First-principles data

1. ordered YIn₀.₅Ga₁.₅ (Fmmm, orthorhombic): r2SCAN average atomic basin volume of yttrium from Bader analysis 17.5 Å^3, average atomic basin volume of indium from Bader analysis 28.0 Å^3, average atomic basin volume of gallium from Bader analysis 23.6 Å^3
2. C₁₅H₁₃NO₃ (P-1, triclinic): r²SCAN+rVV10 average atomic basin volume of carbon from Bader analysis 9.5 Å^3, average atomic basin volume of hydrogen from Bader analysis 6.5 Å^3, average atomic basin volume of oxygen from Bader analysis 16.8 Å^3, average atomic basin volume of nitrogen from Bader analysis 11.0 Å^3
3. Rb₂Cd₂Se₂S (C2/m, monoclinic): r²SCAN+rVV10 average atomic basin volume of rubidium from Bader analysis 29.3 Å^3, average atomic basin volume of cadmium from Bader analysis 21.4 Å^3, average atomic basin volume of selenium from Bader analysis 40.1 Å^3, average atomic basin volume of sulfur from Bader analysis 33.1 Å^3
4. La8CSe4S3 (R-3m): r²SCAN+rVV10 average atomic basin volume of lanthanum from Bader analysis 22.8 Å^3, average atomic basin volume of carbon from Bader analysis 22.2 Å^3, average atomic basin volume of selenium from Bader analysis 32.8 Å^3, average atomic basin volume of sulfur from Bader analysis 27.9 Å^3